Computed values

Calculations on the neutral F vacancy in Bi7F11O5 (space group C2, #5) (site 4c at 0.18 0.24 0.98, F-rich) with r2SCAN yield an energy of formation of 5.0 eV. Calculations on the neutral Bi vacancy (site 2 of 5) in Bi10Te3 (space group R-3m, #166) (52-atom cell, Bi-rich) with optPBE-vdW (remark: doubtful: it includes the strain energy of another functional's geometry) yield an energy of formation of 1.2 eV. Calculations on the neutral Pt vacancy in AlCuIrPt (space group F-43m, #216) (32-atom cell, from the pure elements) with PET-MAD-S 1.6 (machine-learned potential) yield an energy of formation of 1.3 eV. Calculations on the neutral Ba vacancy in BaCuFTe (space group P4/nmm, #129) (Ba-rich) with r2SCAN yield an energy of formation of 4.8 eV. Calculations on a neutral Pt interstitial in Mg12PtIn3 (space group P4/mmm) (32-atom cell, from the pure elements) with AM05 (remark: doubtful: it includes the strain energy of another functional's geometry) yield an energy of formation of -0.4 eV. Calculations on the neutral Fr vacancy in F6Fr2W (space group Fm-3m, #225) (36-atom cell, from the pure elements) with PBEsol yield an energy of formation of 1.4 eV. Calculations on the neutral O vacancy in FeGaLa2O6 (space group P21/c, #14) (O-rich) with r2SCAN+U yield an energy of formation of 4.9 eV. Calculations on the neutral Co vacancy in A15 CoV3 (Co-rich) with r2SCAN yield an energy of formation of 3.9 eV. With MACE-MPA-0 (machine-learned potential), we obtain for a neutral In interstitial in Zr3Co2In3 (space group P31m) (24-atom cell, from the pure elements) an energy of formation of 2.2 eV.